DFT results

Mg0.5Zn0.5GeP2 (space group I-42d), randomly substituted solid solution
functional: HSE06
calculated E_gap with SO coupling: 2.04 eV
calculated smallest direct band-gap energy Eg,dir: 2.07 eV
calculated band-gap bowing: -0.03 eV

Sr2PdZn3Sn4 (space group P-4m2)
functional: r2SCAN
calculated E_gap with SO coupling: 0.00 eV

Sc3.75Al0.25C3 (space group I-43d), random alloy
functional: HSE06
calculated E_gap with SO coupling: 1.14 eV

Rb3Ce2ThTe6 (space group C2/m)
functional: r2SCAN+rVV10
calculated E_gap with SO coupling: 0.00 eV

PuAl2 (space group Fd-3m)
functional: r2SCAN
calculated E_gap with SO coupling: 0.00 eV
measured: band gap 0 eV (MgCu2 type, metallic, no gap)

pyrite-type OsSe2
functional: r2SCAN
calculated E_gap with SO coupling: 0.00 eV

Y3RhPd2InSn2 (space group Amm2)
functional: r2SCAN
calculated E_gap with SO coupling: 0.00 eV

PdSnSe2 (space group Pmn21)
functional: HSE06
calculated E_gap with SO coupling: 0.00 eV

Hf3NbAl8 (space group R3m)
functional: r2SCAN
calculated E_gap with SO coupling: 0.00 eV

Ti5TaO12 (space group C2/m)
functional: GW (G₀W₀@HSE06)
calculated E_gap with SO coupling: 1.00 eV
abs(E_VBM↑ − E_VBM↓): 2.91 eV
energy separation between the spin-up and spin-down conduction band minima: 0.05 eV
spectral weight of the quasiparticle peak at the VBM: 0.72
quasiparticle weight at the conduction band minimum: 0.75

TiSiSb (space group P4/nmm)
functional: r2SCAN
calculated E_gap with SO coupling: 0.00 eV

Sr2Sn3 (space group P4/mbm)
functional: r2SCAN
calculated E_gap with SO coupling: 0.00 eV

CuAl0.375In0.625S2 (space group I-42d), random alloy
functional: HSE06
calculated E_gap with SO coupling: 1.73 eV
calculated band-gap bowing: 0.81 eV

LiIrIn2 (space group Fm-3m)
functional: r2SCAN
calculated E_gap with SO coupling: 0.00 eV

Mg6Sn5Bi (space group Immm)
functional: r2SCAN
calculated E_gap with SO coupling: 0.00 eV

Ca2PtAl3 (space group P63/mmc)
functional: r2SCAN
calculated E_gap with SO coupling: 0.00 eV

TlV2O6 (space group C2/m)
functional: r2SCAN
calculated E_gap with SO coupling: 0.00 eV

ordered SrNi2Sn1.5Ge0.5 (space group P-4m2)
functional: r2SCAN
calculated E_gap with SO coupling: 0.00 eV

In0.625Ga0.375Se (space group R3m), random alloy
functional: HSE06
calculated E_gap with SO coupling: 1.34 eV
calculated band-gap bowing: 0.20 eV

ThRhAs (space group P63mc)
functional: r2SCAN
calculated E_gap with SO coupling: 0.00 eV

K3Pu2O7 (space group I4/mmm)
functional: r2SCAN
calculated E_gap with SO coupling: 0.00 eV

Sr1.25Ba0.75SiO4 (space group Pnma), randomly substituted solid solution
functional: HSE06
calculated E_gap with SO coupling: 6.30 eV
calculated band-gap bowing: 0.05 eV

CuInO2 (space group I-42d)
functional: HSE06
calculated E_gap with SO coupling: 0.06 eV
calculated smallest same-k valence-to-conduction gap with SOC: 0.10 eV

Ti7Te12 (space group P-1)
functional: r2SCAN+rVV10
calculated E_gap with SO coupling: 0.00 eV